Calculated properties

cubic ordered InSb0.25As0.75 [P-43m, #215]
functional: DFT (PBEsol)
mean coefficient of linear thermal expansion at T = 300 K: 5.297 10⁻⁶/K
Grüneisen coefficient at a temperature of 300 K: 0.616
Cp(300 K): 47.96 J/(mol K)
298.15 K entropy: 81.28 J/(mol K)

hexagonal Mo4PdP5 [P63/mmc, #194]
functional: PBEsol, quasi-harmonic to first order, at constant pressure, with the electrons' part, if any
Cp at 300 K (PBEsol): 218 J/(mol K)

hexagonal TiRuB [P-62m, #189]
functional: PET-OMAD, quasi-harmonic to first order, at constant pressure (on a structure that the potential relaxed and DFT didn't)
molar heat capacity Cp at 300 K using a machine-learning force field: 62.1 J/(mol K)

tetragonal Ba2Mn2O5 [I4/mmm, #139]
functional: PET-OMat, harmonic, on a structure that the potential relaxed and DFT didn't
first phononic band gap edge ratio from a machine-learned interatomic potential (upper/lower, 1 when there is no gap): 1.05
EZP (ML potential): 42.6 meV/atom
harmonic lattice entropy at 298 K from ML force field phonons: 249.3 J/(mol K)